crystal, symmetry, theory, result
Mo2Sb3P2, "Imm2, no. 44", r2SCAN+rVV10, volume of the conventional unit cell 589.4 Å³; number of formula units Z 4
CsLiCN2, "P2/c, no. 13", r²SCAN, volume of the conventional unit cell (Z = 2) 161.2 Å³